r2SCAN+rVV10 run on BeYGe in P63/mmc finished: magnetic moment = 0.00 μB per formula unit
PBE run on PtCo in Pmma finished: magnetic moment = 2.30 μB per formula unit
HSE06+D3 run on Sn(BF4)2 in C2 finished: magnetic moment = 0.00 μB per formula unit
r2SCAN+U run on Ni2Ge3O8 in R-3m finished: magnetic moment = 0.00 μB per formula unit
r2SCAN+U+rVV10 run on Cs2CrCl5 in P4/mmm finished: magnetic moment = 0.00 μB per formula unit
r2SCAN run on HgMgO2 in P63/mmc finished: magnetic moment = 0.00 μB per formula unit
HISS run on Co2Ru3W in P-6m2 (remark: another spin order may be lower) finished: magnetic moment = 6.92 μB per formula unit
PBEsol run on LiFePb2O6 in R3 (remark: another spin order may be lower) finished: magnetic moment = 1.27 μB per formula unit
r2SCAN run on Fe3LiN in Pm-3m finished: magnetic moment = 7.93 μB per formula unit
r2SCAN run on V2AlB5 in R-3m finished: magnetic moment = 0.00 μB per formula unit
LDA (VWN) run on InGaFe6 in P4/mmm (remark: another spin order may be lower) finished: magnetic moment = 13.94 μB per formula unit
r2SCAN run on InNi2Tm in Pmma (remark: 4f moments left out) finished: magnetic moment = 0.00 μB per formula unit